DFT results

Q: What does r²SCAN give for Ca3PdAg in P21/c?
A: The ρλ along the worst axis is 32.8 ×10⁻¹⁶ Ω m².

Q: What does r2SCAN+rVV10 give for Fr₂PuBr₆ in Fm3̄m?
A: The volume per atom is 37 A^3/atom.